Simulation summary

| crystal | symmetry | case | expt. | method | formation energy [eV per atom] |
|---|---|---|---|---|---|
| In4GaP3As2 | Imm2 | - | - | r2SCAN | -0.4 |
| La6PtMg2 | P-62m, No. 189 | - | - | PET-OMat-S (machine-learned potential) | -0.3 |
| Ca6Sn2O | P-3m1 | - | - | r2SCAN | -1.2 |
| Cu3Mg3(AsO4)4 | P21/c | - | - | r2SCAN | -1.6 |
| Ba4Hg2AsP3 | P1, No. 1 | P1 atomic arrangement with 38% mixed pairs | - | r2SCAN | -1.0 |
| Fe3CoNi12 | P4/mmm, No. 123 | - | - | r2SCAN | -0.1 |
| Cs6RbKAg4P4 | Cm | - | - | PBEsol | -0.3 |
| MgIn10Se16 | P-4m2 | - | - | r2SCAN+rVV10 | -0.7 |
| Tl4ICl3 | Cmmm, No. 65 | - | - | r2SCAN+rVV10 | -1.0 |
| Ca2PdAu | Fm-3m | - | - | r2SCAN | -0.7 |
| LiZrRhPb | F-43m, No. 216 | - | - | r2SCAN | -0.6 |
| Ti6FePd | C2/m | - | - | r2SCAN | -0.1 |
| CaBrCl | P3m1, No. 156 | - | - | r2SCAN+rVV10 | -2.5 |
| In3Ga2Al5Sb8As2 | P1, No. 1 | - | - | r2SCAN | -0.3 |
| Bi2MgO6 | P-31m, No. 162 | - | - | HSE06 | -1.0 |
| Sc5CBi2Sb | P4/mmm | - | - | r2SCAN | -0.9 |
| L12 LaPd3 | Pm-3m | - | - | r2SCAN | -0.8 |
| Cd0.25Mn0.75Se | P63mc | random alloy | - | r2SCAN+rVV10 | -0.9 |
| 2H-NbS2 | P63/mmc, No. 194 | - | NbS2 (phase not stated): formation enthalpy -1.23 eV/atom (298.15 K) | RPA@r2SCAN | -1.2 |
| CaPd2P4 | I4/mmm, No. 139 | - | - | PET-MAD-S 1.6 (machine-learned potential) | -0.6 |
| Y2SbSe | P4/mmm | - | - | MS-B86bl | -1.5 |
| BaGaF5 | C2/c, No. 15 | - | - | r2SCAN | -3.4 |
| C12H14CoN4O4S2 | P-1 | - | - | r2SCAN+rVV10 | -0.2 |
| ZrSiS | P4/nmm, No. 129 | - | - | MS2 | -1.3 |
| MgZnGe | P4/nmm, No. 129 | - | - | r2SCAN | -0.1 |
| Mg2Sc2Zr | I4/mmm, No. 139 | - | - | r2SCAN | -0.1 |
| Ga5PAsSb3 | R3m | - | - | SevenNet-0 (machine-learned potential) | -0.2 |
| TiCr2Co9 | R3m, No. 160 | - | - | r2SCAN | 0.1 |
| MnRuO4 | P21/c | - | - | r2SCAN+U | -1.6 |
| Tb7RuI12 | R-3, No. 148 | - | - | r2SCAN+rVV10 | -1.4 |
| NaCeMgBr6 | P-31c, No. 163 | - | - | r2SCAN+U | -1.9 |
| Ag3BiTe4 | Pmn21, No. 31 | - | - | PBEsol | 0.0 |